Calculated properties

Q: What does r2SCAN give for Rh4PtZn2Sn (P4/mmm)?
A: The mean imaginary part of the interband dielectric function from 800 to 2500 nm is 47.

Q: What does r2SCAN give for Cu2CaP2 (No. 129)?
A: The mean imaginary part of the interband dielectric function from 800 to 2500 nm is 15.

Task: estimate the r2SCAN result for Pt5Pd4Sc4 (No. 87).
Answer: mean imaginary part of the interband dielectric function from 800 to 2500 nm 35

Task: estimate the r²SCAN+rVV10 result for La3Ba5S8 (No. 166).
Answer: mean imaginary part of the interband dielectric function from 800 to 2500 nm 0.91

Q: What does r2SCAN give for CuZrGe (No. 62)?
A: The mean imaginary part of the interband dielectric function from 800 to 2500 nm is 26.

Q: What does r2SCAN give for SnRhBa (No. 12)?
A: The mean imaginary part of the interband dielectric function from 800 to 2500 nm is 23.

Task: estimate the r2SCAN result for NbVCrRu (P4mm).
Answer: mean imaginary part of the interband dielectric function from 800 to 2500 nm 52

Q: What does r2SCAN give for Sc3PTe2 (No. 15)?
A: The mean imaginary part of the interband dielectric function from 800 to 2500 nm is 13.

Task: estimate the r2SCAN result for Ti3CuS6 (No. 148).
Answer: mean imaginary part of the interband dielectric function from 800 to 2500 nm 10

Q: What does r2SCAN give for Pt2RhLa4 (No. 12)?
A: The mean imaginary part of the interband dielectric function from 800 to 2500 nm is 28.

Q: What does r2SCAN give for GaZn5Y6 (No. 65)?
A: The mean imaginary part of the interband dielectric function from 800 to 2500 nm is 14.

Q: What does r2SCAN give for SnCu5Pt6 (No. 65)?
A: The mean imaginary part of the interband dielectric function from 800 to 2500 nm is 27.